Calculated properties

formula  space group  case  method  remark  S at carrier concentration 1e+18 cm⁻³ and T = 900 K [uV/K]  S at carrier concentration 1e+19 cm⁻³ and T = 900 K [uV/K]  S at carrier concentration 1e+20 cm⁻³ and T = 900 K [uV/K]  S at carrier concentration 1e+21 cm⁻³ and T = 900 K [uV/K]
Hg$_{2}$ZnTe$_{3}$  Cc, no. 9  positive charge carriers (holes)  r²SCAN + SOC  The undoped crystal's own electrons and holes change the coefficient by 10 μV/K or more up to 10¹⁹ per cm³ at 300 K, up to 10¹⁹ at 600 K and up to 10²⁰ at 900 K, and the second set's often at heavier doping and lower temperature too. Those values, of which some even have their sign reversed, hang on the gap, and on giving electrons and holes the same relaxation time. r2SCAN usually makes a gap too narrow. HSE06 gives these bands a gap of 0.38 eV  -55  57  196  78